First-principles data

- AcCdTl (P63mc): PBE theoretical band gap 0.00 eV
- trigonal cobalt hydride Co6H (P-3m1): r²SCAN ρ_calc 8.72 g/cm³, cohesion energy 4.35 eV atom⁻¹, D(EF) 0.55 per eV per atom
- monoclinic Mg5S3Cl4 (C2/m), NSP calculation: r²SCAN ρ_calc 2.43 g/cm³, cohesion energy 3.77 eV atom⁻¹
- AgS (R3m): r²SCAN ρ_calc 4.71 g/cm³, E_hull (compound itself excluded from the hull) 83 meV per atom, cohesion energy 2.93 eV atom⁻¹
- rhombohedral HfSeTe (R3m): PBE+D3(BJ) ρ_calc 7.954 g/cm³, average nearest-neighbor distance 2.751 angstrom, cell parameter a 3.735 angstrom, unit cell dimension c 19.96 angstrom, ⟨d⟩ from the Hf site to its 6 NNs 2.788 angstrom
- cubic lithium yttrium antimonide Li3Y3Sb4 (I-43d): r2SCAN+rVV10 ρ_calc 5.65 g/cm³, E_hull (compound itself excluded from the hull) 282 meV per atom, cohesion energy 3.77 eV atom⁻¹
- orthorhombic manganese uranium oxide MnU2O6 (Immm): PBEsol (remark: the magnetic order is undecided) maximum local magnetic moment 4.16 Bohr magnetons, saturation magnetic polarisation Js 0.22 T, abs((N_↑ − N_↓)/(N_↑ + N_↓)) at EF 100 %, FM stabilisation energy against the most favourable competing order -2 meV per magnetic atom
- monoclinic manganese iron hydride Mn4FeH3 (C2/m): r²SCAN E_form 0.04 eV atom⁻¹